First-principles data

formula  space group  case  functional  remark  result  experiment
β-B₂O₃  -  -  r²SCAN  -  volumetric mass density 3.10 g/cm^3; formation energy ΔEcp relative to the most competing phases 11 meV atom⁻¹; cohesive energy of the solid 6.71 eV atom⁻¹  density = 3.11 g/cm³ (B2O3-II); B2O3 (phase not stated): cohesive energy = 6.18 eV per atom
monoclinic Sr₃Ge₂As₄  C2/c  -  r²SCAN+rVV10  -  electron effective mass along [010] 0.32 m_e; me* along [101̄] 0.49 m_e; effective mass of electrons at an angle of 16° to [101] 1.7 m_e  -
Rb2CrSnF6  C2/m  -  r²SCAN+U  -  calculated bandgap 1.83 eV  -
monoclinic YLu₃O₈  Cm  -  r²SCAN  -  average ε∞ 3.947; n∞ (orientational average) 1.987  -
cubic GeAs₄S₈  F4̄3m  -  r²SCAN  -  low-frequency dielectric constant 30.7  -
hexagonal In₂(HPO₃)₃  P6₃/m  -  r²SCAN  -  root-mean-square displacement of In along one axis at 0 K 0.039 Å; root-mean-square displacement of H along one axis at 0 K 0.131 Å; root-mean-square displacement of P along one axis at 0 K 0.046 Å; root-mean-square displacement of O along one axis at 0 K 0.067 Å  -
trigonal SnSi₆C  P3m1  at a pressure of 5 GPa  HSE06  without LO-TO splitting  maximum zone-center phonon frequency (no LO-TO splitting) 640 cm-1  -
high-temperature BaGeO₃  -  -  HSE06  -  formation enthalpy -2.36 eV atom⁻¹  -
cubic Y₃MgO  Pm3̄m  -  r²SCAN  -  number of electrons in occupied 4d states per Y atom 2.2; barycentre of the filled part of the Y 4d band referenced to the Fermi energy -1.39 eV; number of electrons in occupied 2p states per O atom 4.9; barycentre of the filled part of the O 2p band referenced to the Fermi energy -6.16 eV  -
rhombohedral CdHgC₂N₄  R3̄m  superlattice with 2/2 periodicity  r²SCAN  -  electron effective mass m* 0.88 m_e  -
rutile TaO₂  P4₂/mnm  under biaxial strain of -3.6% in the (110) plane, other dimensions fixed  r²SCAN  -  D(E) averaged from about 0.2 eV below to about 0.2 eV above EF 0.310 states/eV per atom; ΔE vs. the undeformed cell 77.89 meV atom⁻¹; mean biaxial stress (tension positive) -31.92 GPa  -
CuGeS3  P21/m  -  r²SCAN+rVV10  -  root-mean-square displacement of copper atoms along a at 298 K 0.104 Å; root-mean-square displacement of copper atoms along b at 298 K 0.104 Å; root-mean-square displacement of copper along the c axis at 298 K 0.167 Å; root-mean-square displacement of germanium atoms along a at 298 K 0.091 Å; root-mean-square displacement of germanium atoms along b at 298 K 0.089 Å; root-mean-square displacement of germanium along the c axis at 298 K 0.136 Å  -
cubic U₃ReO₁₂  Im3̄m  +1.5% biaxial strain parallel to (110)  r²SCAN  -  mean biaxial stress (tension positive) 3.316 GPa  -
tetragonal La₂RhIn₈ (100)  P4/mmm  top layer La₂RhIn₃, then 5 In  r²SCAN  -  E_vac − EF 3.36 eV  -
orthorhombic BaCu₅Si₂  Immm  -  r²SCAN  -  interband part of Im ε(ω) at a photon energy of 3 eV 11; interband part of Im ε(ω) at a photon energy of 5 eV 6.0  -
monoclinic Hf₄Pt₃Au  Pm  -  r²SCAN  -  bandgap calculated with spin–orbit coupling (SOC) 0.00 eV  -
tetragonal Zr₂VNi₉  P4/mmm  -  r²SCAN  -  DOS at EF 0.35 per eV per atom  -
rhombohedral K₄Y₃ScSe₈  R3̄m  -  r²SCAN+rVV10  -  electron effective mass m* 0.78 m_e  -
ScCr6IrTe12  P-31m  -  r²SCAN  -  formation enthalpy -0.52 eV atom⁻¹  -
trigonal SrMoSbO₆  P3̄1c  -  r²SCAN+U  -  TCW -47 K  -
orthorhombic BeSiN₂(010) covered by body-centered cubic K(100)  -  -  r²SCAN+rVV10  this method failed a lab check: work of separation  ideal work of separation 0.68 J/m²  -
tetragonal K₄TlI₅  I4/m  -  r²SCAN+rVV10  -  B/G ratio 2.13; longitudinal acoustic velocity 2.50 km/s; transverse sound velocity 1.35 km/s; average sound velocity 1.50 km/s; ΘD 128 K; amorphous limit of the lattice thermal conductivity 0.24 W m⁻¹ K⁻¹  -
LiSrN  P42/mmc  -  HSE06 + SOC  -  intrinsic S at 600 K -705 μV K⁻¹; intrinsic S at 900 K -503 μV K⁻¹  -
tetragonal CuHg₂AlSe₄  I4̄  -  GW (G₀W₀@HSE06)  -  calculated min. direct gap 0.652 eV  -
cubic PbIn₂O₄  Fd3̄m  keeping the CaIn₂O₄ lattice  PBEsol  -  Hill shear modulus 20.02 GPa; E_Hill 57.80 GPa; C11 192.5 GPa; C12 158.7 GPa; C44 22.39 GPa  -
Ba(110) on a Si-ended CoSi(111) (FeSi structure) substrate  -  -  r²SCAN+rVV10  this method failed its lab check  ideal work of separation 2.48 J/m²; work of adhesion (capped at twice the metal surface energy) 0.80 J/m²; Young–Dupré contact angle 0 deg  -
tetragonal CuCdHgGaSe₄  I4̄  -  HSE06  -  calculated min. direct gap 0.898 eV  -
tetragonal BaLa₂ZnS₅  I4/mcm  substitutional Li impurity at the Zn site  r²SCAN with HSE06 band edges  -  (+/0) donor level above the valence band 0.20 eV; (+/0) donor level below the conduction band 2.13 eV; (0/-) acceptor level above the valence band 0.20 eV; (0/-) acceptor level below the conduction band 2.13 eV  -
orthorhombic Ho₂Te₃  Fddd  -  r²SCAN+rVV10 shifted to the HSE06 gap  -  n (E ∥ a, λ = 589 nm) 3.78; nb(589 nm) 3.68; nc(589 nm) 3.71  -
Mg3Pt2Au  P4/mmm  -1.5% biaxial strain in the (110) plane  PET-OMAD-S (machine-learned potential)  -  lowest optical phonon frequency at Γ (imaginary shown as negative) 60.64 cm-1  -
YAgSeS  Cmm2  -  r²SCAN  -  number of electrons in occupied 4d states per Ag atom 9.8; Ag 4d-band center vs. VBM (occupied states) -3.72 eV; number of electrons in occupied 4d states per Y atom 1.8; number of electrons in occupied 4p states per Se atom 4.8; Se 4p-band center vs. VBM (occupied states) -2.77 eV; number of electrons in occupied 3p states per S atom 4.9  -
monoclinic Ni₃Sb₂S₂  C2/m  -  r²SCAN  -  formation enthalpy -0.33 eV atom⁻¹  -